First-principles data

Holes in Ag2ZrTeO6 (R-3) was studied in HSE06 + SOC, where its Seebeck coefficient at 600 K (doping 1e+18 per cm³) equals 826 μV/K, its Seebeck coefficient at 600 K (doping 1e+19 per cm³) equals 628 μV/K, its Seebeck coefficient at 600 K (doping 1e+20 per cm³) equals 430 μV/K and its Seebeck coefficient at 600 K (doping 1e+21 per cm³) equals 236 μV/K. Within r2SCAN + SOC, holes in MoS2 (P63/mmc) is found to have a Seebeck coefficient at 600 K (doping 1e+18 per cm³) of 574 μV/K, a Seebeck coefficient at 600 K (doping 1e+19 per cm³) of 377 μV/K, a Seebeck coefficient at 600 K (doping 1e+20 per cm³) of 186 μV/K and a Seebeck coefficient at 600 K (doping 1e+21 per cm³) of 80 μV/K. Holes in tetragonal cadmium zinc selenide (CdZn₄Se₅) (#119) was studied in r2SCAN + SOC, where its Seebeck coefficient at 600 K (doping 1e+18 per cm³) equals 600 μV/K, its Seebeck coefficient at 600 K (doping 1e+19 per cm³) equals 403 μV/K, its Seebeck coefficient at 600 K (doping 1e+20 per cm³) equals 215 μV/K and its Seebeck coefficient at 600 K (doping 1e+21 per cm³) equals 81 μV/K. Electrons in monoclinic Ge₅SeS₄ (#12) was studied in r2SCAN + SOC (remark: The undoped crystal's own electrons and holes change the coefficient by 10 μV/K or more up to 10¹⁹ per cm³ at 300 K, up to 10¹⁹ at 600 K and up to 10²⁰ at 900 K, and the second set's often at heavier doping and lower temperature too. Those values, of which some even have their sign reversed, hang on the gap, and on giving electrons and holes the same relaxation time. r2SCAN usually makes a gap too narrow. HSE06 gives these bands a gap of 0.14 eV), where its Seebeck coefficient at 600 K (doping 1e+18 per cm³) equals 31 μV/K, its Seebeck coefficient at 600 K (doping 1e+19 per cm³) equals -67 μV/K, its Seebeck coefficient at 600 K (doping 1e+20 per cm³) equals -169 μV/K and its Seebeck coefficient at 600 K (doping 1e+21 per cm³) equals -80 μV/K. Within HSE, holes in HoAl3 (Pm-3m) is found to have a Seebeck coefficient at 600 K (doping 1e+18 per cm³) of 0 μV/K, a Seebeck coefficient at 600 K (doping 1e+19 per cm³) of 0 μV/K, a Seebeck coefficient at 600 K (doping 1e+20 per cm³) of 0 μV/K and a Seebeck coefficient at 600 K (doping 1e+21 per cm³) of 0 μV/K. Holes in Ba5P2O2 (Ima2) was studied in r2SCAN + SOC, where its Seebeck coefficient at 600 K (doping 1e+18 per cm³) equals 710 μV/K, its Seebeck coefficient at 600 K (doping 1e+19 per cm³) equals 512 μV/K, its Seebeck coefficient at 600 K (doping 1e+20 per cm³) equals 314 μV/K and its Seebeck coefficient at 600 K (doping 1e+21 per cm³) equals 123 μV/K. Electrons in monoclinic Cu₂ZnGeTe₃S (#8) was studied in r2SCAN + SOC (remark: The undoped crystal's own electrons and holes change the coefficient by 10 μV/K or more up to 10¹⁹ per cm³ at 300 K, up to 10²⁰ at 600 K and up to 10²⁰ at 900 K, and the second set's often at heavier doping and lower temperature too. Those values hang on the overlap, and on giving electrons and holes the same relaxation time. r2SCAN can close a real gap. HSE06 gives these bands a gap of 0.41 eV), where its Seebeck coefficient at 600 K (doping 1e+18 per cm³) equals -12 μV/K, its Seebeck coefficient at 600 K (doping 1e+19 per cm³) equals -34 μV/K, its Seebeck coefficient at 600 K (doping 1e+20 per cm³) equals -104 μV/K and its Seebeck coefficient at 600 K (doping 1e+21 per cm³) equals -53 μV/K. Electrons in monoclinic Hf(AsO₄)F (#12) was studied in r2SCAN + SOC, where its Seebeck coefficient at 600 K (doping 1e+18 per cm³) equals -693 μV/K, its Seebeck coefficient at 600 K (doping 1e+19 per cm³) equals -495 μV/K, its Seebeck coefficient at 600 K (doping 1e+20 per cm³) equals -301 μV/K and its Seebeck coefficient at 600 K (doping 1e+21 per cm³) equals -126 μV/K. Holes in La3TaO7 (P-1) was studied in r2SCAN + SOC (remark: The holes are so heavy that they may hop rather than move in bands, which the calculation assumes), where its Seebeck coefficient at 600 K (doping 1e+18 per cm³) equals 827 μV/K, its Seebeck coefficient at 600 K (doping 1e+19 per cm³) equals 628 μV/K, its Seebeck coefficient at 600 K (doping 1e+20 per cm³) equals 430 μV/K and its Seebeck coefficient at 600 K (doping 1e+21 per cm³) equals 232 μV/K. Electrons in TiAsTe (Immm) was studied in r2SCAN + SOC (remark: The undoped crystal's own electrons and holes change the coefficient by 10 μV/K or more up to 10²⁰ per cm³ at 300 K, up to 10²¹ at 600 K and up to 10²¹ at 900 K, and the second set's often at heavier doping and lower temperature too. Those values, of which some even have their sign reversed, hang on the overlap, and on giving electrons and holes the same relaxation time. r2SCAN can close a real gap. HSE06 gives these bands no gap), where its Seebeck coefficient at 600 K (doping 1e+18 per cm³) equals -6 μV/K, its Seebeck coefficient at 600 K (doping 1e+19 per cm³) equals -7 μV/K, its Seebeck coefficient at 600 K (doping 1e+20 per cm³) equals -15 μV/K and its Seebeck coefficient at 600 K (doping 1e+21 per cm³) equals -64 μV/K. Electrons in hexagonal barium calcium indium oxide (BaCa₂In₆O₁₂) (#174) was studied in r2SCAN + SOC, where its Seebeck coefficient at 600 K (doping 1e+18 per cm³) equals -419 μV/K, its Seebeck coefficient at 600 K (doping 1e+19 per cm³) equals -227 μV/K and its Seebeck coefficient at 600 K (doping 1e+20 per cm³) equals -78 μV/K. Within HSE06 + SOC, electrons in eulytine (Bi₄Si₃O₁₂) is found to have a Seebeck coefficient at 600 K (doping 1e+18 per cm³) of -756 μV/K, a Seebeck coefficient at 600 K (doping 1e+19 per cm³) of -558 μV/K, a Seebeck coefficient at 600 K (doping 1e+20 per cm³) of -360 μV/K and a Seebeck coefficient at 600 K (doping 1e+21 per cm³) of -160 μV/K. Within HSE06 + SOC, electrons in GeSbTe3 (R-3) is found to have a Seebeck coefficient at 600 K (doping 1e+18 per cm³) of -275 μV/K, a Seebeck coefficient at 600 K (doping 1e+19 per cm³) of -164 μV/K and a Seebeck coefficient at 600 K (doping 1e+20 per cm³) of -138 μV/K. Holes in monoclinic InSbSe (#8) was studied in r2SCAN + SOC, where its Seebeck coefficient at 600 K (doping 1e+18 per cm³) equals 605 μV/K, its Seebeck coefficient at 600 K (doping 1e+19 per cm³) equals 408 μV/K, its Seebeck coefficient at 600 K (doping 1e+20 per cm³) equals 220 μV/K and its Seebeck coefficient at 600 K (doping 1e+21 per cm³) equals 74 μV/K. Electrons in tetragonal dysprosium vanadium oxide (DyVO₄) (#141) was studied in r2SCAN + SOC, where its Seebeck coefficient at 600 K (doping 1e+18 per cm³) equals -607 μV/K, its Seebeck coefficient at 600 K (doping 1e+19 per cm³) equals -409 μV/K, its Seebeck coefficient at 600 K (doping 1e+20 per cm³) equals -218 μV/K and its Seebeck coefficient at 600 K (doping 1e+21 per cm³) equals -73 μV/K. Electrons in monoclinic zirconium titanium nickel arsenide (ZrTi₂Ni₄As₄) (#6) was studied in r2SCAN + SOC (remark: The undoped crystal's own electrons and holes change the coefficient by 10 μV/K or more up to 10²¹ per cm³ at 300 K, up to 10²¹ at 600 K and up to 10²¹ at 900 K, and the second set's often at heavier doping and lower temperature too. Those values hang on the overlap, and on giving electrons and holes the same relaxation time. r2SCAN can close a real gap. HSE06 gives these bands no gap), where its Seebeck coefficient at 600 K (doping 1e+18 per cm³) equals -2 μV/K, its Seebeck coefficient at 600 K (doping 1e+19 per cm³) equals -2 μV/K, its Seebeck coefficient at 600 K (doping 1e+20 per cm³) equals -6 μV/K and its Seebeck coefficient at 600 K (doping 1e+21 per cm³) equals -34 μV/K. Holes in triclinic Ba₄Si₂Te₅Se₃ (#1) was studied in r2SCAN + SOC, where its Seebeck coefficient at 600 K (doping 1e+18 per cm³) equals 565 μV/K, its Seebeck coefficient at 600 K (doping 1e+19 per cm³) equals 369 μV/K, its Seebeck coefficient at 600 K (doping 1e+20 per cm³) equals 189 μV/K and its Seebeck coefficient at 600 K (doping 1e+21 per cm³) equals 52 μV/K. Holes in monoclinic calcium magnesium molybdenum oxide (Ca₂MgMoO₆) (#14) was studied in r2SCAN + SOC (remark: The holes are so heavy that they may hop rather than move in bands, which the calculation assumes), where its Seebeck coefficient at 600 K (doping 1e+18 per cm³) equals 890 μV/K, its Seebeck coefficient at 600 K (doping 1e+19 per cm³) equals 692 μV/K, its Seebeck coefficient at 600 K (doping 1e+20 per cm³) equals 494 μV/K and its Seebeck coefficient at 600 K (doping 1e+21 per cm³) equals 298 μV/K. Holes in cubic gallium aluminum phosphide (Ga₇AlP₈) (#216) was studied in HSE06 + SOC, where its Seebeck coefficient at 600 K (doping 1e+18 per cm³) equals 626 μV/K, its Seebeck coefficient at 600 K (doping 1e+19 per cm³) equals 428 μV/K, its Seebeck coefficient at 600 K (doping 1e+20 per cm³) equals 239 μV/K and its Seebeck coefficient at 600 K (doping 1e+21 per cm³) equals 85 μV/K. Within HSE06 + SOC, electrons in tetragonal magnesium mercury zinc sulfide (MgHgZn₂S₄) (#121) is found to have a Seebeck coefficient at 600 K (doping 1e+18 per cm³) of -387 μV/K, a Seebeck coefficient at 600 K (doping 1e+19 per cm³) of -199 μV/K and a Seebeck coefficient at 600 K (doping 1e+20 per cm³) of -65 μV/K. Within r2SCAN + SOC, electrons in hexagonal Ir-Al compound IrAl₃ (#194) (remark: The undoped crystal's own electrons and holes change the coefficient by 10 μV/K or more up to 10²¹ per cm³ at 300 K, up to 10²¹ at 600 K and up to 10²¹ at 900 K, and the second set's often at heavier doping and lower temperature too. Those values hang on the overlap, and on giving electrons and holes the same relaxation time. HSE06 gives these bands no gap) is found to have a Seebeck coefficient at 600 K (doping 1e+18 per cm³) of -7 μV/K, a Seebeck coefficient at 600 K (doping 1e+19 per cm³) of -7 μV/K, a Seebeck coefficient at 600 K (doping 1e+20 per cm³) of -7 μV/K and a Seebeck coefficient at 600 K (doping 1e+21 per cm³) of -6 μV/K. Within HSE06 + SOC, holes in monoclinic lanthanum yttrium oxide (LaY₁₅O₂₄) (#5) (remark: The holes are so heavy that they may hop rather than move in bands, which the calculation assumes) is found to have a Seebeck coefficient at 600 K (doping 1e+18 per cm³) of 790 μV/K, a Seebeck coefficient at 600 K (doping 1e+19 per cm³) of 592 μV/K, a Seebeck coefficient at 600 K (doping 1e+20 per cm³) of 394 μV/K and a Seebeck coefficient at 600 K (doping 1e+21 per cm³) of 198 μV/K. Within HSE, electrons in trigonal Li-Pr-Bi compound Li₃PrBi₂ (#164) is found to have a Seebeck coefficient at 600 K (doping 1e+18 per cm³) of -8 μV/K, a Seebeck coefficient at 600 K (doping 1e+19 per cm³) of -29 μV/K, a Seebeck coefficient at 600 K (doping 1e+20 per cm³) of -129 μV/K and a Seebeck coefficient at 600 K (doping 1e+21 per cm³) of -80 μV/K. Electrons in hexagonal RbSc(SeO₃)₂ (#186) was studied in HSE06 + SOC, where its Seebeck coefficient at 600 K (doping 1e+18 per cm³) equals -790 μV/K, its Seebeck coefficient at 600 K (doping 1e+19 per cm³) equals -592 μV/K, its Seebeck coefficient at 600 K (doping 1e+20 per cm³) equals -394 μV/K and its Seebeck coefficient at 600 K (doping 1e+21 per cm³) equals -194 μV/K. Holes in cubic strontium calcium oxide (SrCa₃O₄) (#221) was studied in HSE06 + SOC, where its Seebeck coefficient at 600 K (doping 1e+18 per cm³) equals 785 μV/K, its Seebeck coefficient at 600 K (doping 1e+19 per cm³) equals 587 μV/K, its Seebeck coefficient at 600 K (doping 1e+20 per cm³) equals 392 μV/K and its Seebeck coefficient at 600 K (doping 1e+21 per cm³) equals 210 μV/K. Electrons in tetragonal BaSrCu₂Se₂F₂ (#99) was studied in HSE06 + SOC, where its Seebeck coefficient at 600 K (doping 1e+18 per cm³) equals -456 μV/K, its Seebeck coefficient at 600 K (doping 1e+19 per cm³) equals -267 μV/K and its Seebeck coefficient at 600 K (doping 1e+20 per cm³) equals -134 μV/K. Within HSE06 + SOC, electrons in monoclinic Bi₂WO₄(TeO₃)₂ (#15) is found to have a Seebeck coefficient at 600 K (doping 1e+18 per cm³) of -655 μV/K, a Seebeck coefficient at 600 K (doping 1e+19 per cm³) of -457 μV/K, a Seebeck coefficient at 600 K (doping 1e+20 per cm³) of -260 μV/K and a Seebeck coefficient at 600 K (doping 1e+21 per cm³) of -70 μV/K. Within HSE06 + SOC, electrons in tetragonal Y₂MoSiO₈ (#82) is found to have a Seebeck coefficient at 600 K (doping 1e+18 per cm³) of -743 μV/K, a Seebeck coefficient at 600 K (doping 1e+19 per cm³) of -545 μV/K, a Seebeck coefficient at 600 K (doping 1e+20 per cm³) of -347 μV/K and a Seebeck coefficient at 600 K (doping 1e+21 per cm³) of -153 μV/K. Holes in monoclinic scandium sulfide (Sc₂S₃) (#15) was studied in r2SCAN + SOC, where its Seebeck coefficient at 600 K (doping 1e+18 per cm³) equals 605 μV/K, its Seebeck coefficient at 600 K (doping 1e+19 per cm³) equals 410 μV/K, its Seebeck coefficient at 600 K (doping 1e+20 per cm³) equals 240 μV/K and its Seebeck coefficient at 600 K (doping 1e+21 per cm³) equals 129 μV/K. Within HSE06 + SOC, electrons in monoclinic TiGeO₄ (#14) is found to have a Seebeck coefficient at 600 K (doping 1e+18 per cm³) of -641 μV/K, a Seebeck coefficient at 600 K (doping 1e+19 per cm³) of -444 μV/K, a Seebeck coefficient at 600 K (doping 1e+20 per cm³) of -255 μV/K and a Seebeck coefficient at 600 K (doping 1e+21 per cm³) of -122 μV/K. Holes in monoclinic bismuth indium sulfide (Bi₂In₄S₉) (#11) was studied in r2SCAN + SOC, where its Seebeck coefficient at 600 K (doping 1e+18 per cm³) equals 688 μV/K, its Seebeck coefficient at 600 K (doping 1e+19 per cm³) equals 490 μV/K, its Seebeck coefficient at 600 K (doping 1e+20 per cm³) equals 294 μV/K and its Seebeck coefficient at 600 K (doping 1e+21 per cm³) equals 119 μV/K. Within r2SCAN + SOC, holes in bertrandite (Be₄Si₂O₇(OH)₂) is found to have a Seebeck coefficient at 600 K (doping 1e+18 per cm³) of 796 μV/K, a Seebeck coefficient at 600 K (doping 1e+19 per cm³) of 598 μV/K, a Seebeck coefficient at 600 K (doping 1e+20 per cm³) of 399 μV/K and a Seebeck coefficient at 600 K (doping 1e+21 per cm³) of 201 μV/K.